DFT results

- ordered Tl2Cd0.5Hg0.5SiSe4 (P-42m, no. 111), using the Tl4CdHgSi2Te8 cell parameters: r2SCAN ⟨d_NN⟩ 2.689 Å, average distance from the Se site to its 2 nearest neighbors 2.554 Å
- PaCo2 (I41/amd): r2SCAN largest atomic magnetic moment 0.90 μ_B, saturation magnetization 0.22 T, absolute DOS spin polarization at E_F 0.00 %
- Sn0.375Cd0.625Se (P63mc, no. 186), randomly mixed alloy: HSE06 (remark: The cell didn't keep the structure that is given, since its atoms moved up to 2.0 Å from their sites and it was strained by 6%, so its values are those of a distorted form) calculated band gap with SOC 1.51 eV
- BeMnSi2O6 (C2/c): HSE06 calculated E_g (direct) 5.08 eV